Simulation summary

Formula  Space group  Functional  Hole mass (along c) [m_e]
FrCoVF6  C2/m  r2SCAN+U  2.0